DFT results

We ran r2SCAN on Cu6AgAu5 [Cmmm] and found that its atomic volume is 14.5 A^3/atom.
We ran r2SCAN on La5Pb3C [P63/mcm] and found that its atomic volume is 31.2 A^3/atom.
We ran r2SCAN on Ti4AlSiN2 [P-6m2] and found that its atomic volume is 12.7 A^3/atom.
We ran r2SCAN on Zr2GeO6 [C2/c] and found that its atomic volume is 11.0 A^3/atom.